Compound  Symmetry  Functional  Result
monoclinic Cs2GeS4  C2/m  r2SCAN+rVV10  Cs RMS displacement per axis at 298 K 0.158 Å; Ge RMS displacement per axis at 298 K 0.128 Å; S RMS displacement per axis at 298 K 0.147 Å
PtIn  C2/m  r²SCAN  Pt RMS displacement per axis at 298 K 0.085 Å; In RMS displacement per axis at 298 K 0.087 Å